Computed values

We ran r²SCAN on cubic CuMn4S8 in F-43m, no. 216 and found that its E_form is -0.78 eV per atom.

When monoclinic Cs2ThPbS4 in P2/m, no. 10 is calculated with r2SCAN+SOC, the E_form is -1.62 eV per atom.

We ran r²SCAN on orthorhombic BaAgZrF7 in Pnma, no. 62 and found that its E_form is -3.58 eV per atom.

When triclinic C13H15NO5S in P-1, no. 2 is calculated with r2SCAN+rVV10, the E_form is -0.27 eV per atom.